Calculated properties

## Se5Ta3Te (P3m1, #156)
DFT (r2SCAN) results
unit-cell volume (Z = 1): 216.3 Å³